## Ba3Pt4In4 (space group Immm)
PBEsol with the coupling to phonons results
linear specific heat coefficient: 12.64 mJ/(mol K²)